Computed values

With DFT-PBEsol, we obtain for a neutral vacant Pd site (VPd) (12-fold site) in Sr2Pd5P2 in P4/mmm (36-atom host supercell) a D(E) averaged from about 0.4 eV below to about 0.4 eV above E_F of 0.389 states/eV per atom.
With DFT-r2SCAN, we obtain for a (11-20)-oriented surface of LiSr3RuO6 in R-3c (terminated by 2 Sr over 2 O, from the bulk band edges) a surface EA of 1.60 eV.
Calculations on Y4As2PTe in P2/m with r2SCAN+rVV10 yield a V_zz(P) of 0.29 ×10²¹ V/m², a (V_xx − V_yy)/V_zz at the P site of 0.38, a V_zz(Te) of -2.00 ×10²¹ V/m² and a (V_xx − V_yy)/V_zz at the Te site of 0.52.
Calculations on Sc5Pt4Al in P4/mmm with DFT-r2SCAN yield a plasma frequency ω_p of 5.52 eV, an rms band velocity at the Fermi level of 6.10 ×10⁵ m/s, an interconnect figure of merit ρλ of 10.7 ×10⁻¹⁶ Ω m², a lowest plasma frequency ω_p of 4.42 eV, a maximum plasma frequency of 5.99 eV and a figure of merit ρλ along the optimal transport axis of 9.54 ×10⁻¹⁶ Ω m².
With DFT-r2SCAN, we obtain for Li2AgGe in R-3m an Ag 4d projected DOS at the Fermi level (states/eV per Ag atom) of 0.043, a Ge 4s projected DOS at the Fermi level (states/eV per Ge atom) of 0.018 and a Ge 4p projected DOS at the Fermi level (states/eV per Ge atom) of 0.39.
With DFT-r2SCAN, we obtain for LiAlSi4O10 in P2/c a c_v at 298 K of 0.795 kJ/(kg K).
Calculations on SrCa2WO6 in R3 (at 600 K) with DFT-r2SCAN yield a 50% thermal conductivity accumulation frequency of 53 cm^-1 and a 90% thermal conductivity accumulation frequency of 133 cm^-1.
With DFT-r2SCAN, we obtain for Sc4MgPdZn2 in R-3m a formation energy per atom of -0.43 eV/atom.
Calculations on Ga4BAs5 in I-4 with DFT-r2SCAN yield a lowest Γ-point phonon frequency excluding acoustic modes (imaginary reported as negative) of 102.6 cm^-1, a mean phonon thermal conductivity κ_ph at a temperature of 300 K of 27.18 W/(m·K), a lattice thermal conductivity κ_⊥ (normal to c) at 300 K of 26.84 W/(m·K), a κ_L along the c axis at 300 K of 27.87 W/(m·K) and a mean phonon thermal conductivity κ_ph at 300 K, excluding phonon-isotope scattering of 27.74 W/(m·K).
With r2SCAN+rVV10, we obtain for HgCd35Te24Se12 in P-4m2 a calculated energy gap of 0.70 eV.
With r2SCAN+rVV10, we obtain for C10H10S8 in P-1 an E_above_hull of 207 meV/atom, a cohesive energy of 4.37 eV/atom and a mass density of 1.73 g/cm³.
Calculations on CaIn2O4 (calcium indate) in Pnma with DFT-r2SCAN yield an electronic band gap at the r2SCAN level without SOC of 2.65 eV. In the lab, it shows a band gap of 3.2 eV (powder, approximate, RuO2-loaded photocatalyst).
Calculations on Tm3S2 in R-3m with DFT-r2SCAN yield an atomic volume of 22.6 Å3/atom.
Calculations on SrCaAgSi3 in Fmmm with DFT-r2SCAN yield a V_zz(Sr) of 0.88 ×10²¹ V/m², a (V_xx − V_yy)/V_zz at the Sr site of 0.11, a magnitude of the Sr quadrupole coupling constant of 6.49 MHz, a frequency of the uppermost Sr NQR line of 1.08 MHz, a V_zz(Ca) of -0.17 ×10²¹ V/m² and a (V_xx − V_yy)/V_zz at the Ca site of 0.20.
With HSE06 + spin-orbit coupling, we obtain for electrons in Ca3PN in Pm-3m a 300 K Seebeck coefficient when doped to 1e+18 carriers per cubic centimeter of -437 uV/K, a 300 K Seebeck coefficient when doped to 1e+19 carriers per cubic centimeter of -244 uV/K, a 300 K Seebeck coefficient when doped to 1e+20 carriers per cubic centimeter of -88 uV/K and a 300 K Seebeck coefficient when doped to 1e+21 carriers per cubic centimeter of -24 uV/K.
With r2SCAN-L, we obtain for Tl2Hg3Se4 in C2/c a formation energy per atom of -0.32 eV/atom.
With DFT-r2SCAN, we obtain for SrY2IrO6 in P21/c a bulk elastic modulus of 122 GPa.
With DFT-r2SCAN, we obtain for KSn4(PO4)3 in R3c (temperature: 300 K) a cubic anharmonic force as a percentage of the harmonic force at classical thermal displacements of 14.
With DFT-HSE06, we obtain for W substituting for As (WAs) in Ba3(AsO4)2 (barium arsenate) in R-3m a trap level E_t − E_v (+/0) of 4.83 eV, a donor ionization energy (+/0) of 1.46 eV, an acceptor ionization energy (0/−) of 5.19 eV and a trap depth E_c − E_t (0/−) of 1.09 eV.
Calculations on SrCaAgZn in F-43m with DFT-r2SCAN yield an unscreened Drude ħω_p of 5.34 eV, a lowest plasmon energy of 4.21 eV, an optical transparency window width ΔE above the plasmon of 0.00 eV, a localized surface plasmon resonance quality factor −ε_1/ε_2 at 633 nm of 0.77, a solar absorptivity of the opaque material of 32 % and a luminous transmittance T_lum for a 10 nm thin film of 53 %.
With r2SCAN+U, we obtain for a (110)-oriented surface of Ba7SrTi8O24 in I4mm a surface energy γ of 1.31 J/m2.
Calculations on the Be–Ca complex (Be_i–Ca_Ga) in wurtzite gallium nitride with DFT-HSE06 yield a binding energy E_b (energy released on pairing) for (Ca_Ga-Be_i)⁺ from Ca_Ga⁻ + Be_i²⁺ of 1.58 eV.
With r2SCAN+U+rVV10, we obtain for Tl3Mn2Br8 in C2/m a N(E_F) with SOC of 0.36 per eV per atom.
Calculations on YCu4Co3O12 in Im-3 with DFT-HSE06 yield a calculated E_g (direct) of 2.20 eV.
With r2SCAN+U, we obtain for Mg2FeTeO6 in P1 a Néel temperature T_N of 4.9 K, a magnetic ordering temperature in the mean-field approximation of 8.1 K and an asymptotic Curie temperature of -1.5 K.
With r2SCAN+rVV10, we obtain for Ba2YSe3 in P-3m1 a rigidity modulus of 30.7 GPa, a Young's modulus of 77.4 GPa, a Poisson's coefficient ν of 0.26, a mass density of 5.39 g/cm³, a B of 53.3 GPa and a Ranganathan–Ostoja-Starzewski anisotropy index of 1.6.
Calculations on Ra2AmIrO6 in Fm-3m with DFT-HSE06 yield a calculated energy gap of 0.17 eV.
With DFT-r2SCAN, we obtain for CrMn2Fe in P4/mmm a net magnetization of 1.00 Bohr magnetons per atom.
Calculations on Y4InGa3 in Pmm2 with DFT-r2SCAN yield a C44 of 41.3 GPa, a C55 of 43.3 GPa and a C66 of 71.4 GPa.
With MACE-MPA-0 (machine-learned potential), we obtain for Rh2In3 in P-3m1 a bulk elastic modulus of 97 GPa.
Calculations on InAl4Sb5 in Imm2 with r2SCAN + spin-orbit coupling yield an energy separation of the spin-split valence bands of 1 meV, a valence-band spin-splitting coefficient α of 0.17 eV Å and a conduction-band spin splitting Δ_c of 6 meV.
With DFT-r2SCAN, we obtain for MgTi2Fe8Ga in R3m a net magnetization of 1.17 Bohr magnetons per atom.